Calculated properties

With VASP (PBEsol), we obtain for 4H-SiC, doped with 10^20.7 cm⁻³ Al, grown at 2200 °C with anion share 1 (remark: in holes, at the solubility limit) a log10 of the doping limit per cm³ of 20.70. Calculations on gallium-doped germanium grown at 900 °C with a dopant concentration of 10^20 cm⁻³ with VASP (PBEsol with hybrid band edges) (remark: in holes, at the solubility limit) yield a log10 of the doping limit per cm³ of 20.67.